r2SCANh, of the electrons alone, at long wavelengths run on GaO₆Sb₃ (No. 9) finished: birefringence = 0.080, index of refraction = 2.011
r2SCANh, of the electrons alone, at long wavelengths run on ordered Sn₀.₇₅Ge₀.₂₅S (No. 146) finished: birefringence = 0.072, index of refraction = 2.868
r2SCAN, of the electrons alone, at long wavelengths run on BaO₈Sr₂V₂ (No. 166) finished: birefringence = 0.002, index of refraction = 1.916
r2SCAN, of the electrons alone, at long wavelengths run on NaNbO₃ (sodium niobate) (No. 26) finished: birefringence = 0.135, index of refraction = 2.216
r2SCAN, of the electrons alone, at long wavelengths run on chalcopyrite zinc tin arsenide (No. 122) finished: birefringence = 0.008, index of refraction = 3.739
r2SCAN0, of the electrons alone, at long wavelengths run on ordered Mg₀.₇₅Hg₀.₂₅Te (No. 215) finished: birefringence = 0.000, index of refraction = 2.391
r2SCAN, of the electrons alone, at long wavelengths run on Mg₂N₃Ta (No. 36) finished: birefringence = 0.083, index of refraction = 2.211
r2SCAN0, of the electrons alone, at long wavelengths run on rock-salt BaO (Fm-3m) finished: birefringence = 0.000, index of refraction = 1.876; vs observed: refractive index = 1.98 (rock-salt, at 589 nm)
r2SCANh, of the electrons alone, at long wavelengths run on Cs₇Li₄O₁₆Ta₄Tl (No. 1) finished: birefringence = 0.020, index of refraction = 1.700
r2SCANh, of the electrons alone, at long wavelengths run on GeWO4 (P213) finished: birefringence = 0.000, index of refraction = 1.903
PBE0, of the electrons alone, at long wavelengths run on ferroelectric LiTaO3 (R3c) finished: birefringence = 0.000, index of refraction = 2.072; vs observed: size of the birefringence = 0.002 (at 632.8 nm), refractive index = 2.18 (single crystal, at 633 nm, listed as n0)
HSE06, on the structure from r2SCAN+U, of the electrons alone, at long wavelengths run on MnO₃V-II finished: birefringence = 0.241, index of refraction = 2.587
r2SCANh, of the electrons alone, at long wavelengths run on HI₂K (No. 58) finished: birefringence = 0.217, index of refraction = 1.663